Simulation summary

When rock-salt UAs is calculated with DFT (r2SCAN), the cell volume is 210.6 Å³, the number of formula units Z is 4 and the volume per atom is 26.33 Å³. When LiVOF3 in P2_1 is calculated with r²SCAN+U, the cell volume is 139.3 Å³, the number of atoms in the cell is 12 and the volume per atom is 11.61 Å³. We ran hybrid DFT (HSE06) on ZnPb4S4Se in R3m and found that its cell volume (hexagonal axes, 30 atoms) is 759.6 Å³. When Ni2In in Fd-3m is calculated with DFT (LDA), the cell volume is 311.0 Å³, the number of atoms in the cell is 24 and the volume per atom is 12.96 Å³.